Computed values

Compound, Symmetry, System, Method, Remark, Result
MgHgO2, R-3m, -, Slack's formula on r2SCAN+rVV10's elastic constants, -, Slack-model lattice thermal conductivity κL at room temperature 0.4 W m⁻¹ K⁻¹
NaRbS4W, No. 11, -, r2SCAN+rVV10, -, effective hole mass parallel to b 0.65 m₀; hole effective mass at 5° from the normal to the bc plane 4.1 m₀; effective mass of holes at 5° to the c-axis 14 m₀
Ag3PSe4, No. 5, -, HSE06, -, theoretical minimum direct energy gap 1.78 eV
"indium tin hafnium oxide glass (Sn/(In+Sn+Hf) = 0.33, Hf/(In+Sn+Hf) = 0.16)", -, -, r²SCAN, a learned potential made the glass, ε(0) 15.582
FeO6Sr2Zn, No. 225, -, r2SCAN+U, -, magnetisation μ0M 0.40 T; spin polarization at EF -94 %
Hf3ZrGe4, Cm, -, GGA-PBEsol, -, average volume per atom 17.9 Å³/atom
Co2Hf2Nb, No. 71, -, r²SCAN, -, density of states at the Fermi level 0.82 per eV per atom
Al2GeLaPt, No. 107, -, r²SCAN, -, average volume per atom 20.0 Å³/atom
Bi2Ca4O, No. 139, -, r2SCAN+rVV10, -, basal-plane hole effective mass 0.30 m₀; hole effective mass along [001] 0.63 m₀
niobium(II) oxide, No. 221, Si at infinite dilution, r²SCAN, it replaces Nb, enthalpy of solution at saturation 3.70 eV; volume change ΔV 0.0 Å³ per solute atom
CHfTeZr, No. 186, "P_{Te} center, substitution level 1/8", r2SCAN+D3(BJ), -, DOS within ~0.4 eV of EF 0.204 states/eV per atom
Ca2Ge3O8, No. 12, O_{i} center, r2SCAN with HSE06 band edges, -, 300 K emission peak width (FWHM) for capture of a VBM hole by the -2 charge state 0.71 eV
YTe2Se, Cmcm, -, vdW-DF3-opt2, -, mass per unit volume 6.35 g/cm^3; energy relative to the most stable decomposition products 24 meV per atom; DOS at EF 0.17 per eV per atom
PbPo3Sn2, No. 71, -, HSE06, -, theoretical band gap with SOC 0.00 eV
Cd3Hg2STe4, No. 1, "(010) slab, 9.0 Å thick film", r²SCAN, -, surface energy σ 0.22 J/m2
CMo2PrSi2, No. 123, -, r2SCAN+rVV10, -, "second-largest principal plasma energy ħω_p as a fraction of the largest 1; fraction of incident solar radiation absorbed by a flat surface 45 %; T_vis (daylight, 10 nm thick film) 25 %; plasmonic quality factor −ε1/ε2 at 633 nm 0.00; R(633 nm) 55 %; polarization-dependent reflectance difference (633 nm) 5 points"